Simulation summary

Compound	Functional	Unit cell volume [Å³]	Number of formula units Z	Volume per atom [Å³]
antifluorite Li2O	r²SCAN	95.61	4	7.967